{"compound": "Sc₂Co₃Ga", "space_group": "P6₃/mmc", "method": "r2SCAN", "E_f [eV atom⁻¹]": -0.42}
{"compound": "KTlPu₂Br₈", "space_group": "P2/m", "method": "r2SCAN+U", "E_f [eV atom⁻¹]": -1.80}